DFT results

Task: estimate the r²SCAN result for C10H10ClCrNO3 in No. 2.
Answer: r2SCAN gap without the coupling 2.48 eV

Task: estimate the r²SCAN result for Mg2Pd3Zn4 in No. 12.
Answer: unscreened plasma energy of free electrons 6.27 eV, least unscreened plasma energy over polarisations 5.83 eV, lowest plasmon 11.39 eV, plasmonic quality −ε1/ε2 at 633 nm 0.87, sunlight absorbed by an opaque piece 29 % and daylight through a 10 nm film 33 %